{"formula": "MgAg₂Se₄", "sg": "I4₁/a", "xc": "GGA-PBEsol", "unit cell volume (28 atoms) [Å³]": 607.4}
{"formula": "Nb6C5P", "sg": "P-31m", "xc": "r2SCAN meta-GGA", "unit cell volume (12 atoms) [Å³]": 144.3, "volume per atom [Å³]": 12.02}
{"formula": "AgBiO₂", "sg": "C2/m", "xc": "PET-OMat-S (machine-learned potential)", "unit cell volume [Å³]": 303.7, "number of formula units Z": 4}
{"formula": "Zr2TiPdSi4", "sg": "Pm", "xc": "MACE-MPA-0 (machine-learned potential)", "unit cell volume [Å³]": 128.4, "number of formula units Z": 1, "volume per atom [Å³]": 16.05}
{"formula": "UNiBi₂", "sg": "P4/nmm", "xc": "r2SCAN meta-GGA", "remark": "not the ground state; doubtful", "unit cell volume [Å³]": 194.6, "number of atoms in the cell": 8}
{"formula": "PtHgCd₂", "sg": "Fm3̄m", "xc": "r2SCAN+rVV10", "unit cell volume [Å³]": 297.9, "number of atoms in the cell": 16}
{"formula": "Cu₃Al₅", "sg": "P6̄m2", "xc": "GGA-PBEsol", "unit cell volume [Å³]": 112.0, "number of atoms in the cell": 8}
{"formula": "SrInAgSe₃", "sg": "Cmcm", "xc": "HSE12+SOC", "unit cell volume (Z = 4) [Å³]": 597.5, "volume per atom [Å³]": 24.89}
{"formula": "Sr₂TiMnO₆", "sg": "Fm3̄m", "xc": "MACE-MPA-0+D3(BJ) (machine-learned potential)", "unit cell volume [Å³]": 464.1, "number of formula units Z": 4, "volume per atom [Å³]": 11.60}
{"formula": "TiY₃N₄", "sg": "Pm", "xc": "DFT-LDA", "unit cell volume [Å³]": 119.6, "number of formula units Z": 1, "volume per atom [Å³]": 14.95}
{"formula": "MgCdHg₂Se₄", "sg": "Pmm2", "xc": "HSE06 hybrid DFT", "unit cell volume [Å³]": 228.4, "number of atoms in the cell": 8}
{"formula": "BaNi₂Sn₂O₇", "sg": "I4/mmm", "xc": "GGA-PBEsol", "remark": "not the ground state", "unit cell volume [Å³]": 289.9, "number of atoms in the cell": 24}
{"formula": "LiGaSi", "sg": "F4̄3m", "xc": "GGA-PBEsol", "unit cell volume [Å³]": 201.4, "number of atoms in the cell": 12}
{"formula": "Ba₂GeO₄", "sg": "Pnma", "xc": "GGA-PBEsol", "unit cell volume [Å³]": 464.3, "number of atoms in the cell": 28}
{"formula": "Ta₄MoTe₁₀", "sg": "R3m", "xc": "r2SCAN+rVV10", "unit cell volume (hexagonal axes, 45 atoms) [Å³]": 1212}
{"formula": "Hf6TiMnPd4", "sg": "I4mm", "xc": "PET-OMat-S (machine-learned potential)", "remark": "not the ground state", "unit cell volume (Z = 2) [Å³]": 438.6}
{"formula": "AuI₃", "sg": "P2₁/c", "xc": "r2SCAN+rVV10", "unit cell volume (16 atoms) [Å³]": 610.4, "volume per atom [Å³]": 38.15}
{"formula": "Nb₂CSb MAX phase", "xc": "LAK", "unit cell volume (Z = 2) [Å³]": 131.3, "volume per atom [Å³]": 16.41}
{"formula": "ZnS", "sg": "P3m1", "xc": "r2SCAN+SOC", "unit cell volume [Å³]": 313.2, "number of formula units Z": 8, "volume per atom [Å³]": 19.57}
{"formula": "Cs2AuBr", "sg": "Fm-3m", "xc": "GGA-PBE", "unit cell volume (16 atoms) [Å³]": 678.7, "volume per atom [Å³]": 42.42}
{"formula": "BaZn", "sg": "Pm3̄m", "xc": "BEEF-vdW", "unit cell volume (2 atoms) [Å³]": 70.54}
{"formula": "C₄H₁₀Cl₂N₆O₄Zn", "sg": "P2₁/c", "xc": "BEEF-vdW", "unit cell volume (54 atoms) [Å³]": 600.9}
{"formula": "B2 LiCl", "xc": "GGA-PBE", "unit cell volume [Å³]": 34.99, "number of atoms in the cell": 2}
{"formula": "YSn3", "sg": "Fm-3m", "xc": "PET-OMat-S (machine-learned potential)", "unit cell volume [Å³]": 447.7, "number of formula units Z": 4, "volume per atom [Å³]": 27.98}